Simulation summary

Ca4N2ClI (space group #166), ε_biax = +1.2% in the (11-20) plane
functional: HSE06
perpendicular strain ε_⊥ along the (11-20) normal: -0.551 %